DFT results

When Cs2Ba2SbP (space group Cmm2) (element: Ba) is calculated with r2SCAN+rVV10, harmonic, the ω_upper/ω_lower of the lowest phonon gap (r2SCAN, 1 if none) is 1.19, the r2SCAN ZPE is 14.9 meV/atom, the r2SCAN phonon entropy Sph(298 K) is 327.6 J/(mol K), the Ba phonon band center from r2SCAN is 78 1/cm and the r²SCAN average force constant of barium is 60 N/m.
When Nd2Zn6SnGe2 (space group Amm2) is calculated with r2SCAN, quasi-harmonic to first order, at constant pressure, with the electrons' part, if any, the heat capacity at constant pressure at 300 K (r2SCAN) is 275 J/(mol K).
When Rh3V (space group Pmmn) is calculated with r²SCAN, the energy above hull (E_hull) is 43 meV/atom, the cohesive energy of the solid is 5.63 eV per atom, the density of states at the Fermi energy is 0.85 per eV per atom, the unrenormalized Sommerfeld coefficient γ0 is 8.00 mJ/(mol K²) and the mass per unit volume is 11.1 g/cm^3.
We ran r2SCAN+U on Fe3Bi3Sr6BaO16 (space group I4mm) and found that its energy above hull (E_hull) is 96 meV/atom, its density of states at the Fermi energy is 0.13 per eV per atom, its unrenormalized Sommerfeld coefficient γ0 is 8.7 mJ/(mol K²), its mass per unit volume is 6.39 g/cm^3 and its ΔEf with SOC is -2.235 eV per atom.
We ran r²SCAN on Al4Cu4Ca3 (space group I-43m) and found that its energy above hull (E_hull) is 64 meV/atom, its cohesive energy of the solid is 3.54 eV per atom, its density of states at the Fermi energy is 0.67 per eV per atom, its unrenormalized Sommerfeld coefficient γ0 is 17.5 mJ/(mol K²) and its mass per unit volume is 3.65 g/cm^3.
We ran PBEsol+DMFT on TaNbGe (space group I4/mmm) and found that its γel is 4.134 mJ/(mol K²).
We ran r²SCAN on GeSi2 (space group I-4m2) and found that its min. optical phonon freq. at Γ (imag. as negative) is 108.5 1/cm, its direction-averaged CLTE at 300 K is 3.865 10⁻⁶/K, its heat-capacity-weighted average of the mode Grüneisen parameters at 300 K is 0.624, its constant-pressure heat capacity (Cp) at 300 K is 62.70 J/(mol K) and its 298.15 K entropy is 67.59 J/(mol K).
We ran r²SCAN on Pt5Ba7 (space group C2/m) and found that its energy above hull (E_hull) is 35 meV/atom, its cohesive energy of the solid is 4.33 eV per atom, its density of states at the Fermi energy is 0.49 per eV per atom, its unrenormalized Sommerfeld coefficient γ0 is 13.9 mJ/(mol K²), its mass per unit volume is 7.55 g/cm^3 and its ΔEf with SOC is -0.707 eV per atom.
We ran GGA-PBEsol on SnIrSc (space group F-43m) and found that its min. optical phonon freq. at Γ (imag. as negative) is 136.6 1/cm, its direction-averaged CLTE at 300 K is 8.637 10⁻⁶/K, its heat-capacity-weighted average of the mode Grüneisen parameters at 300 K is 1.694, its constant-pressure heat capacity (Cp) at 300 K is 75.03 J/(mol K) and its 298.15 K entropy is 115.77 J/(mol K).
We ran r²SCAN on In2ScLa2 (space group Immm) and found that its energy above hull (E_hull) is 60 meV/atom, its cohesive energy of the solid is 3.84 eV per atom, its density of states at the Fermi energy is 0.90 per eV per atom, its unrenormalized Sommerfeld coefficient γ0 is 10.60 mJ/(mol K²) and its mass per unit volume is 5.81 g/cm^3.
We ran PBEsol+DMFT on LaNiAgSi2 (space group P4/nmm) and found that its γel is 3.790 mJ/(mol K²).
When Ga2AuLa2 (space group C2/m) is calculated with r²SCAN, the energy above hull (E_hull) is 64 meV/atom, the cohesive energy of the solid is 4.18 eV per atom, the density of states at the Fermi energy is 0.69 per eV per atom, the unrenormalized Sommerfeld coefficient γ0 is 8.05 mJ/(mol K²), the mass per unit volume is 8.01 g/cm^3 and the ΔEf with SOC is -0.803 eV per atom.
We ran PBEsol+DMFT on Al3TaTi2 (space group Pmmm) and found that its γel is 10.716 mJ/(mol K²).
We ran PBEsol+DMFT on AlFe2B2 MAB phase and found that its γel is 26.605 mJ/(mol K²).
We ran PBEsol+DMFT on Ta4Nb (space group I4/mmm) and found that its γel is 17.055 mJ/(mol K²).
When ZnGa12Al7 (space group R-3) is calculated with r²SCAN, the energy above hull (E_hull) is 123 meV/atom, the cohesive energy of the solid is 2.91 eV per atom, the density of states at the Fermi energy is 0.36 per eV per atom, the unrenormalized Sommerfeld coefficient γ0 is 17.0 mJ/(mol K²) and the mass per unit volume is 5.10 g/cm^3.
When Zn2Ni3O8 (space group C2/m) is calculated with r2SCAN+U, the phonon entropy Sph(50 K) is 8 J/(mol K), the phonon entropy Sph(100 K) is 39 J/(mol K), the phonon entropy Sph(200 K) is 118 J/(mol K), the phonon entropy Sph(298 K) is 196 J/(mol K), the phonon entropy Sph(600 K) is 382 J/(mol K) and the phonon entropy Sph(1000 K) is 538 J/(mol K).
When Co3BaO6 (space group C2/m) is calculated with r2SCAN+U, the phonon entropy Sph(50 K) is 13 J/(mol K), the phonon entropy Sph(100 K) is 39 J/(mol K), the phonon entropy Sph(200 K) is 99 J/(mol K), the phonon entropy Sph(298 K) is 160 J/(mol K), the phonon entropy Sph(600 K) is 303 J/(mol K) and the phonon entropy Sph(1000 K) is 423 J/(mol K).
When Zn5Pd4Mg (space group P4/mmm) is calculated with r²SCAN, the energy above hull (E_hull) is 55 meV/atom, the cohesive energy of the solid is 3.03 eV per atom, the density of states at the Fermi energy is 0.30 per eV per atom, the unrenormalized Sommerfeld coefficient γ0 is 7.1 mJ/(mol K²) and the mass per unit volume is 8.91 g/cm^3.
When Zn3BaFr2F12 (space group R-3m) is calculated with r²SCAN, the energy above hull (E_hull) is 0.0 meV/atom, the density of states at the Fermi energy is 0.24 per eV per atom, the unrenormalized Sommerfeld coefficient γ0 is 10.1 mJ/(mol K²), the mass per unit volume is 5.54 g/cm^3 and the ΔEf with SOC is -2.701 eV per atom.
When RhZn8 (space group I4/mmm) is calculated with r²SCAN, the energy above hull (E_hull) is 55 meV/atom, the cohesive energy of the solid is 2.06 eV per atom, the density of states at the Fermi energy is 0.25 per eV per atom, the unrenormalized Sommerfeld coefficient γ0 is 5.22 mJ/(mol K²) and the mass per unit volume is 8.40 g/cm^3.
When Zr2MgH6 (space group R-3m) (element: H) is calculated with r2SCAN, harmonic, the ω_upper/ω_lower of the lowest phonon gap (r2SCAN, 1 if none) is 2.29, the r2SCAN ZPE is 149.6 meV/atom, the r2SCAN phonon entropy Sph(298 K) is 96.3 J/(mol K), the H phonon band center from r2SCAN is 1111 1/cm, the r²SCAN average force constant of hydrogen is 76 N/m and the one-dimensional root-mean-square displacement of hydrogen at 0 K from r2SCAN is 0.127 Å.
We ran r²SCAN on Au4Ca2Sr (space group Immm) and found that its energy above hull (E_hull) is 0.0 meV/atom, its cohesive energy of the solid is 3.64 eV per atom, its density of states at the Fermi energy is 0.40 per eV per atom, its unrenormalized Sommerfeld coefficient γ0 is 6.58 mJ/(mol K²), its mass per unit volume is 8.88 g/cm^3 and its ΔEf with SOC is -0.830 eV per atom.
We ran r²SCAN on Au2RhSr8 (space group C2/m) and found that its energy above hull (E_hull) is 9 meV/atom, its cohesive energy of the solid is 2.81 eV per atom, its density of states at the Fermi energy is 0.64 per eV per atom, its unrenormalized Sommerfeld coefficient γ0 is 16.5 mJ/(mol K²), its mass per unit volume is 4.38 g/cm^3 and its ΔEf with SOC is -0.392 eV per atom.
We ran r²SCAN on CuMgSi (space group C2/m) and found that its energy above hull (E_hull) is 82 meV/atom, its cohesive energy of the solid is 3.54 eV per atom, its density of states at the Fermi energy is 0.23 per eV per atom, its unrenormalized Sommerfeld coefficient γ0 is 1.62 mJ/(mol K²) and its mass per unit volume is 4.20 g/cm^3.
We ran r²SCAN on Al2Ga2As3P (space group Cmm2) and found that its min. optical phonon freq. at Γ (imag. as negative) is 81.74 1/cm, its direction-averaged CLTE at 300 K is 4.654 10⁻⁶/K, its heat-capacity-weighted average of the mode Grüneisen parameters at 300 K is 0.658, its constant-pressure heat capacity (Cp) at 300 K is 178.08 J/(mol K) and its 298.15 K entropy is 222.56 J/(mol K).
When MgSc3O (space group Pm) is calculated with r²SCAN, the energy above hull (E_hull) is 80 meV/atom, the cohesive energy of the solid is 4.57 eV per atom, the density of states at the Fermi energy is 0.76 per eV per atom, the unrenormalized Sommerfeld coefficient γ0 is 8.95 mJ/(mol K²) and the mass per unit volume is 2.92 g/cm^3.
We ran r²SCAN on VNaSe2 (space group R-3m) and found that its heat capacity at constant volume (50 K) is 30.4 J/(mol K), its heat capacity at constant volume (100 K) is 67.6 J/(mol K), its heat capacity at constant volume (200 K) is 89.6 J/(mol K), its heat capacity at constant volume (298 K) is 94.8 J/(mol K), its heat capacity at constant volume (600 K) is 98.4 J/(mol K) and its heat capacity at constant volume (1000 K) is 99.2 J/(mol K).
When Bi4Te5S (space group Cm) is calculated with r2SCAN+rVV10, the heat capacity at constant volume (50 K) is 149 J/(mol K), the heat capacity at constant volume (100 K) is 213 J/(mol K), the heat capacity at constant volume (200 K) is 239 J/(mol K), the heat capacity at constant volume (298 K) is 245 J/(mol K), the heat capacity at constant volume (600 K) is 248 J/(mol K) and the heat capacity at constant volume (1000 K) is 249 J/(mol K).
When PdRh9Mo2 (space group P4/mmm) is calculated with r²SCAN, the energy above hull (E_hull) is 23 meV/atom, the cohesive energy of the solid is 5.52 eV per atom, the density of states at the Fermi energy is 0.78 per eV per atom, the unrenormalized Sommerfeld coefficient γ0 is 22.0 mJ/(mol K²) and the mass per unit volume is 12.06 g/cm^3.
When CoFeGeSi (space group P21) is calculated with r²SCAN, the energy above hull (E_hull) is 146 meV/atom, the cohesive energy of the solid is 4.63 eV per atom, the density of states at the Fermi energy is 0.30 per eV per atom, the unrenormalized Sommerfeld coefficient γ0 is 2.84 mJ/(mol K²) and the mass per unit volume is 7.78 g/cm^3.
When Rh6Ru2Cr (space group C2/m) (under biaxial strain of +2.4% in the (001) plane) is calculated with PBEsol+DMFT, the γel is 31.410 mJ/(mol K²).